## orthorhombic GaPt6Pd5 (space group #71)
r²SCAN results
ε′(633 nm): -19
imaginary part of the dielectric function at 633 nm: 22

## orthorhombic PtPdNi4 (space group #47)
r²SCAN results
ε′(633 nm): -16
imaginary part of the dielectric function at 633 nm: 22

## orthorhombic Ni4Sr3P4 (space group #71)
r²SCAN results
ε′(633 nm): -0.02
imaginary part of the dielectric function at 633 nm: 9.8

## Sr2YPdO6 (space group Fm-3m)
r²SCAN results
ε′(633 nm): 4.4
imaginary part of the dielectric function at 633 nm: 0.35

## LaAuZn4 (space group Cmcm)
r²SCAN results
ε′(633 nm): -12
imaginary part of the dielectric function at 633 nm: 14

## Mn5Co4Ru (space group P4/mmm)
r²SCAN results
ε′(633 nm): 7.3
imaginary part of the dielectric function at 633 nm: 17

## tetragonal InCu2La3 (space group #123)
r²SCAN results
ε′(633 nm): -0.75
imaginary part of the dielectric function at 633 nm: 18

## SbAs2P (space group R3m)
r2SCAN+rVV10 results
ε′(633 nm): 8.6
imaginary part of the dielectric function at 633 nm: 32

## triclinic ZnAu3Ag (space group #2)
r²SCAN results
ε′(633 nm): -17
imaginary part of the dielectric function at 633 nm: 5.3

## CaCu2Si2 (space group P4/nmm)
r²SCAN results
ε′(633 nm): -4.7
imaginary part of the dielectric function at 633 nm: 12

## trigonal UHg2F6 (space group #162)
r2SCAN+rVV10 results
ε′(633 nm): 2.6
imaginary part of the dielectric function at 633 nm: 0.13

## tetragonal AlGa2Mg (space group #123)
r²SCAN results
ε′(633 nm): -40
imaginary part of the dielectric function at 633 nm: 27